Calculated properties

r²SCAN gives LiMnF3 (space group P21) a density of 3.38 g/cm³, an energy above competing phases of 36 meV/atom and a cohesive energy of 4.46 eV/atom.
r2SCAN+rVV10 predicts that ThRhSb (space group F-43m) has a density of 10.18 g/cm³, an energy above competing phases of -100 meV/atom and a cohesive energy of 6.15 eV/atom.